Computed values

Formula	Space group	Case	Method	Remark	Result
90.1HfO2-9.9La2O3 glass (mol%)	-	-	r²SCAN+rVV10	a learned potential made the glass; this method failed its lab check; its conductivities tend to be low	AF thermal conductivity at 600 K 0.929 W/mK
SrFe2O4	P2_1, no. 4	-	r²SCAN, Reuss's bound at 300 K	-	r2SCAN Reuss-averaged bulk modulus at room temperature 56.9 GPa
Cu2GeTe2.267S0.733	Imm2, no. 44	disordered solid solution	r²SCAN+rVV10	-	enthalpy of mixing 28.7 meV atom⁻¹; Ω (regular solution model) 0.310 eV per shared site; crystallographic density Dx 5.87 g cm⁻³; excess volume relative to Vegard's law 0.0 %
Li2Hg2PSb	R3m	-1% uniaxial strain along [1-100]	HISS+SOC	-	strain energy 0.464 meV atom⁻¹; tension-positive uniaxial stress -0.714 GPa
Ca2Zn6Ge3	P-62m, no. 189	-	DFT (r2SCAN)	-	electron-phonon interaction constant λel-ph 0.44; share of the total EPC constant due to the three lowest-frequency phonon branches 28 %; superconducting transition temperature 0.42 K; anisotropic Tc 0.43 K; critical temperature Tc estimated with McMillan's equation 0.49 K; superconducting transition temperature from the Allen–Dynes formula 0.49 K
La4Cu3Zn	Pmm2, no. 25	-	DFT (r2SCAN)	-	DOS at the Fermi level 0.92 per eV per atom
ScMgB4	P6/mmm, no. 191	-	DFT (r2SCAN)	-	reflectivity for light of wavelength 450 nm 30 %; reflectivity for light of wavelength 550 nm 36 %; reflectivity for light of wavelength 633 nm 36 %; reflectivity for light of wavelength 650 nm 36 %
Co2Ni5Ir2	P-1	-	r²SCAN with spin–orbit coupling	-	spin magnetisation 0.97 T
Pt5SnSi	P4/mmm	-	DFT (r2SCAN)	-	DOS at the Fermi level 0.14 per eV per atom
Si0.68Y0.2Al0.12O1.099N0.494 glass	-	-	a learned potential	-	dens. 3.228 g cm⁻³; number density n 77.993 atoms/nm³; mean coordination of the cations 4.515
Ba2MgSi2O7	P-42_1m, no. 113	(001) surface plane, 2 Ba termination above 2 O	DFT (r2SCAN)	-	occupied surface-state energy relative to the VBM 0.13 eV; half the trace of the surface stress tensor (tensile positive) -0.4 N/m
TlSbTeO6	P312	+2% biaxial strain in the (0001) plane, other dimensions held	LMBJ	-	calculated VBM–CBM gap 2.52 eV
Ra2ScTaO6	Fm-3m	-	DFT (r2SCAN)	-	energy above the hull (EAH) 0.0 meV atom⁻¹; cohesive energy of the solid 6.60 eV/atom; crystallographic density Dx 8.88 g cm⁻³; heat of formation with spin-orbit effects included -3.401 eV/atom
CdZn2S2Se	I-4m2, no. 119	at 1 GPa	DFT (PBEsol)	-	lowest q = 0 optical phonon frequency ν_opt (minus sign if imaginary) 56.70 cm⁻¹; κl,avg (300 K) 12.04 W/mK; lattice contribution to the thermal conductivity normal to the c axis at room temperature 13.11 W/mK; isotropic average of the lattice thermal conductivity tensor at room temperature in the absence of isotopic disorder 12.54 W/mK
Mg3Zr2	R-3m, no. 166	+3% biaxial strain in the (0001) plane	DFT (PBEsol)	-	V/N 23.7 A^3/atom
CuAu-type NbIr	-	-	DFT (PBE)	-	c33 440 GPa; c44 133 GPa; c66 49.1 GPa